Calculated properties

At the r2SCAN level, Zn₂GaAl₃ (No. 164) shows a unit-cell volume (6 atoms) of 94.14 Å³. At the r²SCAN+D3(BJ)-ATM level, ScTaO₄ (No. 88) shows a cell volume (24 atoms) of 259.1 Å³. At the PET-OMat-S (machine-learned potential) level, CaRu2P2 (I4/mmm) shows a unit cell volume (Z = 2) of 163.3 Å³ and a volume per atom of 16.33 Å³. According to r2SCAN, FeAlGe (No. 129) has a volume of the unit cell of 84.54 Å³ and a number of formula units Z of 2. At the r²SCAN+U+rVV10 level, clinopyroxene CaMnSi₂O₆ shows a conventional cell volume (40 atoms) of 457.2 Å³ and a volume per atom of 11.43 Å³. According to r2SCAN, Lu₂SnC (No. 166) has a unit cell volume (hexagonal axes, 12 atoms) of 246.1 Å³. According to PBE, NaLi₃F₄ (No. 221) has a conventional cell volume of 78.38 Å³ and a number of atoms in the cell of 8. According to LDA, W₂GaP (No. 99) has a unit cell volume of 56.71 Å³ and a number of atoms in the cell of 4. According to HSE06, V₃Ir₅ (No. 38) has a unit cell volume of 216.1 Å³ and a number of formula units Z of 2. According to PBEsol, AlIn₃P₄ (No. 64) has a unit cell volume (32 atoms) of 628.4 Å³. At the r²SCAN+rVV10 level, Mn₂TaSi (No. 225) shows a conventional cell volume of 196.8 Å³ and a number of atoms in the cell of 16. At the r²SCAN+rVV10 level, Cu₃Sn (No. 139) shows a unit cell volume of 110.4 Å³, a number of formula units Z of 2 and a volume per atom of 13.80 Å³.